Calculated properties

1. Fm-3m CsH(100) on P42/mnm SnO2(100): r²SCAN+rVV10 with HSE06 band edges valence-band offset (film minus the substrate) 3.12 eV, conduction-band offset (film minus the substrate) 3.49 eV
2. molybdenum diselenide (0001) [P6$_{3}$/mmc] deposited on BaPdS$_{2}$(010) [Cmcm]: r²SCAN+rVV10 with HSE06 band edges valence-band offset (film minus the substrate) -0.384 eV, conduction-band offset (film minus the substrate) -0.185 eV
3. cadmium sulfide (110) [F$\bar{4}$3m] deposited on AlInP$_{2}$(100) [P$\bar{4}$m2] [zincblende (110)], lattice match 3: r²SCAN+rVV10 with dielectric-dependent hybrid r²SCAN band edges (remark: this method missed its lab check) valence-band offset (film minus the substrate) -1.13 eV, conduction-band offset (film minus the substrate) -0.90 eV
4. mercuric fluoride (100) [Fm$\bar{3}$m] deposited on aluminum antimonide (100) [F$\bar{4}$3m]: r²SCAN+rVV10 with HSE06 band edges valence-band offset (film minus the substrate) -2.43 eV, conduction-band offset (film minus the substrate) -1.50 eV
5. zirconia(100) [Pca2$_{1}$] deposited on calcium pyrovanadate (101) [P$\bar{1}$]: r²SCAN+rVV10 with HSE06 band edges valence-band offset (film minus the substrate) 0.563 eV, conduction-band offset (film minus the substrate) 1.55 eV
6. Cmc21 K2S3(110) on P63/mmc MnTe(0001): r²SCAN+rVV10 with HSE06 band edges valence-band offset (film minus the substrate) -1.19 eV, conduction-band offset (film minus the substrate) 0.12 eV
7. Pnma GeS(001) on Fm-3m K2O(110): r²SCAN+rVV10 with HSE06 band edges valence-band offset (film minus the substrate) 0.24 eV, conduction-band offset (film minus the substrate) -1.28 eV
8. Fm-3m NaF(100) on P4/mbm RbAlF4(001): r²SCAN+rVV10 with HSE06 band edges valence-band offset (film minus the substrate) -0.573 eV, conduction-band offset (film minus the substrate) -1.40 eV